DFT (r2SCAN) run on GaRhRuCr (space group F-43m) finished: number of electrons in occupied 4s states per Ga atom = 1.1, Ga 4s-band center vs. E_F (occupied states) = -7.42 eV, number of electrons in occupied 4p states per Ga atom = 2.3, Ga 4p-band center vs. E_F (occupied states) = -4.06 eV
DFT (r2SCAN) run on Nb3Ir (space group Pm-3n) finished: number of electrons in occupied 4d states per Nb atom = 4.2, Nb 4d-band center vs. E_F (occupied states) = -2.47 eV, number of electrons in occupied 5d states per Ir atom = 7.7, Ir 5d-band center vs. E_F (occupied states) = -3.60 eV
DFT (r2SCAN) run on ordered Na₀.₅Li₀.₅H (space group R-3m) finished: number of electrons in occupied 1s states per H atom = 1.6, occupied H 1s band center relative to the valence band maximum = -1.17 eV
DFT (r2SCAN) run on ordered Ba₀.₂Sr₀.₀₅Ca₀.₇₅ (space group P4/mmm) finished: number of electrons in occupied 5p states per Ba atom = 6.0, Ba 5p-band center vs. E_F (occupied states) = -14.34 eV
DFT (r2SCAN) run on Ni₇Ca₂P₄ (space group Pmn2₁) finished: number of electrons in occupied 3d states per Ni atom = 8.9, Ni 3d-band center vs. E_F (occupied states) = -2.31 eV, number of electrons in occupied 3p states per P atom = 4.1, P 3p-band center vs. E_F (occupied states) = -4.88 eV
r2SCAN+rVV10 run on claudetite (arsenic(III) oxide) (space group P2₁/c) finished: number of electrons in occupied 4s states per As atom = 1.5, occupied As 4s band center relative to the valence band maximum = -7.44 eV, number of electrons in occupied 4p states per As atom = 1.7, occupied As 4p band center relative to the valence band maximum = -4.05 eV, number of electrons in occupied 2p states per O atom = 4.9, occupied O 2p band center relative to the valence band maximum = -3.52 eV
DFT (r2SCAN) run on Cu₃Ca₄Ge (space group Pmm2) finished: number of electrons in occupied 3d states per Cu atom = 9.8, Cu 3d-band center vs. E_F (occupied states) = -3.05 eV, number of electrons in occupied 4s states per Ge atom = 1.7, Ge 4s-band center vs. E_F (occupied states) = -8.29 eV, number of electrons in occupied 4p states per Ge atom = 4.2, Ge 4p-band center vs. E_F (occupied states) = -2.00 eV
DFT (r2SCAN) run on YAsO4 (space group P21/c) finished: number of electrons in occupied 2p states per O atom = 4.9, occupied O 2p band center relative to the valence band maximum = -2.12 eV
r2SCAN+rVV10 run on YInTe2 (space group P2/m) finished: number of electrons in occupied 4d states per Y atom = 1.8, number of electrons in occupied 5s states per In atom = 1.8, occupied In 5s band center relative to the valence band maximum = -3.78 eV, number of electrons in occupied 5p states per In atom = 1.2, number of electrons in occupied 5s states per Te atom = 1.7, occupied Te 5s band center relative to the valence band maximum = -11.01 eV
r2SCAN+U run on Fe3Ti(PO4)6 (space group R3) finished: number of electrons in occupied 2p states per O atom = 4.9, O 2p-band center vs. E_F (occupied states) = -2.90 eV
DFT (r2SCAN) run on Nb12O29(SeO4) (space group C2) finished: number of electrons in occupied 4d states per Nb atom = 2.5, occupied Nb 4d band center relative to the valence band maximum = -3.63 eV, number of electrons in occupied 4p states per Se atom = 1.4, occupied Se 4p band center relative to the valence band maximum = -5.81 eV, number of electrons in occupied 2p states per O atom = 4.8, occupied O 2p band center relative to the valence band maximum = -2.34 eV
r2SCAN+U run on TaTiMnO₆ (space group P4₂nm) finished: number of electrons in occupied 3d states per Mn atom = 4.9, occupied Mn 3d band center relative to the valence band maximum = -3.92 eV, number of electrons in occupied 3d states per Ti atom = 1.8, occupied Ti 3d band center relative to the valence band maximum = -4.35 eV, number of electrons in occupied 5d states per Ta atom = 2.3, occupied Ta 5d band center relative to the valence band maximum = -4.95 eV
DFT (r2SCAN) run on GaCuScY (space group F-43m) finished: number of electrons in occupied 4d states per Y atom = 2.3, Y 4d-band center vs. E_F (occupied states) = -2.25 eV, number of electrons in occupied 3d states per Sc atom = 1.7, Sc 3d-band center vs. E_F (occupied states) = -1.79 eV, number of electrons in occupied 3d states per Cu atom = 9.7, Cu 3d-band center vs. E_F (occupied states) = -3.12 eV
DFT (r2SCAN) run on SnInPd₂ (space group Pmmn) finished: number of electrons in occupied 5s states per Sn atom = 1.5, Sn 5s-band center vs. E_F (occupied states) = -7.36 eV, number of electrons in occupied 5p states per Sn atom = 2.4, Sn 5p-band center vs. E_F (occupied states) = -3.22 eV
DFT (r2SCAN) run on niccolite (nickel arsenide) finished: number of electrons in occupied 3d states per Ni atom = 8.8, Ni 3d-band center vs. E_F (occupied states) = -2.51 eV, number of electrons in occupied 4s states per As atom = 1.7, As 4s-band center vs. E_F (occupied states) = -11.77 eV, number of electrons in occupied 4p states per As atom = 3.6, As 4p-band center vs. E_F (occupied states) = -4.40 eV
r2SCAN+rVV10 run on C₅H₉N₂NaO₆ (space group P-1) finished: number of electrons in occupied 2p states per C atom = 2.6, occupied C 2p band center relative to the valence band maximum = -5.24 eV, number of electrons in occupied 2p states per O atom = 4.8, occupied O 2p band center relative to the valence band maximum = -3.49 eV, number of electrons in occupied 2p states per N atom = 2.7, occupied N 2p band center relative to the valence band maximum = -5.26 eV